First-principles data

La3Mg3Ni2Al (P-62m, no. 189) by r2SCAN → cell volume V 210.9 Å³, number of atoms in the cell 9
GeSi2O6 (C2, no. 5) by PBE → cell volume V (Z = 2) 245.8 Å³
CoNiSn (Cmcm, no. 63) by PBEsol → cell volume V 160.2 Å³, number of atoms in the cell 12
Cu6FeSbO8 (C2/m, no. 12) by r²SCAN+U → cell volume V 386.6 Å³, number of atoms in the cell 32
LaLuO3 (R-3, no. 148) by HSE06 → cell volume V (hexagonal axes) 3850 Å³, number of atoms in the cell 240, volume per atom 16.04 Å³
Sr2PdCuP2 (P-6m2, no. 187) by PBEsol → cell volume V 124.8 Å³, number of formula units Z 1
YVO3 (Pm-3m, no. 221) by SevenNet-l3i5 (machine-learned potential) → cell volume V 58.75 Å³, number of formula units Z 1
SiGe (P6_3/mmc, no. 194) by GFN1-xTB (tight binding) → cell volume V 185.2 Å³, number of atoms in the cell 8
Sn3Ge3SeS2Te3 (Cm, no. 8) by PET-OMAD-S (machine-learned potential) → cell volume V 613.5 Å³, number of formula units Z 2
Mn2V4Si5 (Ibam, no. 72) by PBE → cell volume V (44 atoms) 578.2 Å³
FeInSi2 (Cmcm, no. 63) by PBEsol → cell volume V (16 atoms) 233.3 Å³
CuHg2GaS4 (I-42m, no. 121) by optPBE-vdW → cell volume V 370.9 Å³, number of formula units Z 2
Nd2Zn5Ge3 (Amm2) by r2SCAN → cell volume V 376.4 Å³, number of atoms in the cell 20
Y2Ni2Cu15 (R-3m, no. 166) by r2SCAN → cell volume V (hexagonal axes) 753.5 Å³, number of formula units Z 3
BiInP2 (R3m, no. 160) by PBEsol → cell volume V (hexagonal axes) 266.4 Å³, number of formula units Z 3
SrPd2SiP (I4mm, no. 107) by HSE12 → cell volume V 178.0 Å³, number of atoms in the cell 10
AcBr3 (P63/m) by r2SCAN → cell volume V 274.1 Å³, number of atoms in the cell 8
SrPt2O6 (P-31m, no. 162) by r2SCAN → cell volume V (9 atoms) 127.2 Å³, volume per atom 14.13 Å³
Sc2F3Cl3 (P-6m2, no. 187) by PBEsol → cell volume V (8 atoms) 122.0 Å³
Ca2PH (R-3m) by PBE → cell volume V (hexagonal axes, Z = 3) 266.2 Å³
HfZrCrN3 (C2, no. 5) by PET-OMat-S (machine-learned potential) → cell volume V (Z = 2) 132.9 Å³
InSb by SevenNet-0 (machine-learned potential) → cell volume V (8 atoms) 292.1 Å³
C5H4CdN2O5 (P2_1/c, no. 14) by r²SCAN+rVV10 → cell volume V 636.5 Å³, number of atoms in the cell 68, volume per atom 9.360 Å³
SrCdTc2O8 (I-4, no. 82) by r2SCAN → cell volume V 324.2 Å³, number of formula units Z 2